Hf3WN6 (Pna2_1, no. 33) by r2SCAN meta-GGA => unit cell volume (40 atoms) 521.6 Å³, volume per atom 13.04 Å³